With r²SCAN+U, we obtain for AcNp3O12Tl2 (C2/m) an electrons per atom (filled shells, Ac 5f) of 0.4, a band centre from the valence band top (filled shells, Ac 5f) of -2.04 eV, an electrons per atom (filled shells, Np 6d) of 1.6, a band centre from the valence band top (filled shells, Np 6d) of -3.37 eV, an electrons per atom (filled shells, Np 5f) of 3.5 and a band centre from the valence band top (filled shells, Np 5f) of -1.69 eV.
With r²SCAN+rVV10, we obtain for R3m MoS2(0001) on R-3 ZnPdF6(01-12) a work of separation of 0.293 J/m², a shortest distance across of 2.74 Å and an interface dipole of -1.99 eV.
With r2SCAN, we obtain for Fe3MnTe4 (Cm) a field gradient Vzz (Mn) of 2.07 ×10²¹ V/m², a field gradient's asymmetry (Mn) of 0.23, a quadrupole coupling size (Mn) of 16.5 MHz and a highest NQR line (Mn) of 4.90 MHz.
Calculations on AcBiO4 (I41/a) with r2SCAN yield a mean electron mass of 0.42 electron masses.
With r2SCAN, we obtain for Cu5PdSi2 (Immm) an elastic constant (C11) of 222 GPa, an elastic constant (C12) of 114 GPa, an elastic constant (C13) of 110 GPa, an elastic constant (C22) of 253 GPa, an elastic constant (C23) of 127 GPa and an elastic constant (C33) of 310 GPa.
With r2SCAN, we obtain for P2Sc6SeTe3 (C2/m) a wavelength (dip in reflectance) of 500 nm and a reflectance (dip in reflectance) of 27 %.
Calculations on V2Ru3Ga (P4/mmm) with r2SCAN yield a quadrupole coupling size (Ga) of 12.4 MHz and a highest NQR line (Ga) of 6.22 MHz.
Calculations on Be4PoTe3 (Pmn21) with HSE06+D3 yield an energy of formation of -0.36 eV per atom.
Calculations on CsO8S2V (P-3) with HSE06 yield a computed least direct gap of 3.45 eV.
Calculations on CaCl2I (P-1) with r²SCAN+rVV10 yield a quadrupole coupling size (I) of 2419 MHz and a highest NQR line (I) of 726 MHz.
With r²SCAN with hybrid band edges, we obtain for GaN with an a-Al0.6Ge0.4O1.7 overlayer (remark: a learned potential made the glass) a hole barrier of 1.869 eV.
With HISS, we obtain for Ni5AgSe (P4/mmm) a volume of 12.5 Å³ per atom.
With r2SCAN, we obtain for BiInSb2Te6 (Imm2) (shear strain of +2.4% between the [001] and [010] directions) a mean distance to the nearest neighbour of 3.093 Å, a shortest distance from In to its first shell of neighbours of 3.162 Å and a longest distance from In to its first shell of neighbours of 3.218 Å.
With HSE06 + SOC, we obtain for holes in BaIn2O14P4 (C2/c) (remark: The holes are so heavy that they may hop rather than move in bands, which the calculation assumes) a Seebeck coefficient at 900 K (doping 1e+18 per cm³) of 790 μV/K, a Seebeck coefficient at 900 K (doping 1e+19 per cm³) of 592 μV/K, a Seebeck coefficient at 900 K (doping 1e+20 per cm³) of 393 μV/K and a Seebeck coefficient at 900 K (doping 1e+21 per cm³) of 193 μV/K.
Calculations on Ba2LiN4Tc (P21/m) with r2SCAN yield an energy above hull of 0.0 meV/atom, a cohesive energy of 4.78 eV/atom and a density of 5.29 g/cm³.
With r²SCAN+rVV10, we obtain for Ba2GaGeTe5 (Cmc21) a resistivity times mean free path along worst axis of 486 ×10⁻¹⁶ Ω m².